orthorhombic InSm3S6 (Pnnm), (1 0 0)-oriented surface, outermost layer half a layer of S, subsurface S, from the bulk band edges by r2SCAN (remark: 4f levels left out) -> surface ionization energy 6.06 eV